First-principles data

crystal; symmetry; case; theory; remark; total energy per atom referenced to zero strain [meV per atom]; uniaxial stress (tension positive) [GPa]
trigonal InAlN2; P3m1; -0.8% strain applied along the [1-100] axis; DFT (PBEsol); -; 0.565; -1.656
rhombohedral Ga5PAsSb3; R3m; +1.5% strain applied along the [11-20] axis; HSE06 hybrid DFT; -; 1.858; 1.486
tetragonal Si3Ge2Sn; I-4m2; +1.2% strain applied along the [001] axis; OFR2; -; 0.712; 1.107
monoclinic Sn6S5; C2/m; -1.6% strain applied along the [001] axis; CHGNet 0.3.0 (machine-learned potential); doubtful: it relaxed to a cell whose proportions differ from the given one's by over 8%; 0.053; -0.057